Calculated properties

r²SCAN+U and HSE06 predicts that Mg5NiO6 in C2/m has a band center of the strongest IR absorption of 406 1/cm, a highest infrared intensity among the vibrational modes of 1670 km/mol, a total infrared intensity of 7037 km/mol and a highest polar longitudinal optical phonon frequency of 703 1/cm.
r²SCAN + spin-orbit coupling predicts that hole transport in In₂S₃ in No. 109 has a S at carrier concentration 1e+18 cm⁻³ and T = 300 K of 625 μV/K, a S at carrier concentration 1e+19 cm⁻³ and T = 300 K of 428 μV/K, a S at carrier concentration 1e+20 cm⁻³ and T = 300 K of 241 μV/K and a S at carrier concentration 1e+21 cm⁻³ and T = 300 K of 87 μV/K.
HSE06 gives CuGe₂O₅ in No. 26 a heat of formation of -1.44 eV/atom.
r2SCAN predicts that KBrF₆ in No. 166 (remark: has imaginary modes) has an electronic contribution to the dielectric constant of 2.39, a refractive index n of 1.55, an optical anisotropy Δn of 0.040, a below-gap reflectance of 0.046, an electronic polarisability of 9.13 Å³ per formula unit and a highest polar longitudinal optical phonon frequency of 605 1/cm.
r2SCAN gives PuFe₂GeC in No. 63 an electric field gradient Vzz at C of -1.90 ×10²¹ V/m² and a (Vxx − Vyy)/Vzz at the C site of 0.09.
r2SCAN gives KLi₃B₄O₈ in No. 148 (calculated at 600 K) a third-order force as a percentage of the second-order force for classical thermal displacements of 18, a 4ph percentage of the scattering rate of heat-carrying modes of 21 and an off-diagonal contribution to lattice thermal conductivity in percent of 51.
r²SCAN with HSE06 band edges predicts that substitutional oxygen on the arsenic site in ZnAs₂ in No. 96 (8b position, fractional coordinates 0.0, 0.98, 0.87) has an E_ZPL (hole capture, initial charge -1) of 0.89 eV, a reorganisation energy λ for hole capture by a centre of charge -1 of 0.33 eV, a mean phonon energy ħω for hole capture at q = -1 of 14 meV, a lower bound on the Huang–Rhys factor S for hole capture in charge state -1 of 23.1, a classical barrier for nonradiative hole capture in charge state -1 of 0.23 eV and a PL peak position for radiative hole capture by the -1 charge state of 0.56 eV.
DD-RSH-CAM predicts that F vacancy in Ag2HfF6 in P-62m (site 3g at 0.66 0 0.5) has an E(+1/-1) - E_VBM of 5.76 eV and an E_CBM - E(+1/-1) of 1.49 eV.